r2SCAN with HSE06 band edges run on trigonal potassium germanium fluoride, strontium substituting for potassium, in the growth that favours it most finished: formation energy with Fermi level at valence band top (charge +1) = -5.08 eV, formation energy with Fermi level at valence band top (charge -1) = 9.00 eV
r²SCAN run on Sr8RhPdAu2 in P2/m finished: electrons per atom (filled shells, Rh 4d) = 9.2, band centre from the Fermi level (filled shells, Rh 4d) = -1.59 eV, electrons per atom (filled shells, Pd 4d) = 9.8, band centre from the Fermi level (filled shells, Pd 4d) = -2.80 eV, electrons per atom (filled shells, Au 5d) = 9.9, band centre from the Fermi level (filled shells, Au 5d) = -4.85 eV
PBEsol+DMFT at 600 K with a fixed double counting run on Nb3V2N6 in P63/mcm finished: magnetic ions' share of the states at the poorer edge of the gap by DMFT, taken as 0 if there is no gap or a wide band sets it = 0.00 %
HSE run on Na₂AcPuO₆ in P2₁/c finished: theoretical least direct gap = 3.31 eV